DFT results

Formula	Space group	Case	Method	Remark	Result
YMn2CmO3Se2	C222, #21	-	HSE	-	ΔEf -2.4 eV/atom
Ac1 Mo2 O7 Rb1	P4/mmm, #123	-	r2SCAN+U	-	average volume per atom 15 Å³/atom
Pd2 Sn3 Sr3	C2/m, #12	-	r²SCAN	-	R at λ = 450 nm 44 %; R at λ = 550 nm 54 %; R at λ = 633 nm 55 %; R at λ = 650 nm 56 %
Ga1 La2 N3	C2/c, #15	vacant N site (VN), 4e (0, 0.6, 0.25)	DD-RSH-CAM	further charges may be stable	trap level Et − Ev (1+/3+) 1.05 eV; trap depth Ec − Et (1+/3+) 1.66 eV; trap level Et − Ev (0/1+) 2.42 eV; trap depth Ec − Et (0/1+) 0.30 eV
C2H4LiN5O6	C2/c	-	r2SCAN+rVV10	-	formation energy relative to the convex hull 488 meV per atom; cohesive energy of the solid 4.27 eV/atom; density 1.89 g/cc
Cu1 Mg14 O16 V1	Pmmm, #47	-	HSE	-	calculated energy gap for one spin direction 4.79 eV
Li8 O9 Ta2	P-1, #2	Cl incorporated on the O sublattice (ClO), 2i site at (0.42, 0.36, 0.06)	r2SCAN with HSE06 band edges	further charges may be stable	zero-phonon line for hole capture in charge state 0 4.53 eV; reorganization energy for hole capture by the q = 0 defect 1.03 eV; average vibrational quantum for hole capture by a center of charge 0 88 meV; lower-bound estimate of the Huang–Rhys parameter S for hole trapping in charge state 0 11.7; classical hole capture barrier from the configuration coordinate diagram (initial charge 0) 3.00 eV; emission peak energy for radiative hole capture in charge state 0 3.51 eV
S2 Te1 Zr1	Pm, #6	-	r2SCAN+D3(BJ)	-	shortest S–X distance (X in the first shell) 2.061 Å; d_max from S to its first coordination shell 3.115 Å
In2 Ni1 Pd1	P4/mmm, #123	-	GGA-PBEsol	-	calculated E_gap 0.0 eV
telluropalladinite (Pd9Te4)	-	(110) facet	RPBE	-	ΔE_OH* (RPBE) 0.98 eV; ΔE_OOH* (RPBE) 4.45 eV; E_ads(OH) − E_ads(OOH) (RPBE) -3.471 eV
Bi1 Ca1 O5 P1	P-1, #2	temperature: 600 K	r²SCAN	-	phonon frequency below which 50% of the heat is carried for a grain size of 100 nm 48 cm⁻¹; phonon frequency below which 90% of the heat is carried for a grain size of 100 nm 327 cm⁻¹
TaCu2Zn3	P4/mmm	-	r²SCAN	metallic, and in good metals electrons carry most of the heat	electronic thermal conductivity κe at 300 K estimated using the Wiedemann-Franz law 67 W/m-K; K/μ 2.28; compressional wave velocity 4.78 km/s; sound velocity vT (shear mode) 2.52 km/s; mean sound velocity vm 2.81 km/s; Debye temperature θD 352 K; κL,min 0.96 W/m-K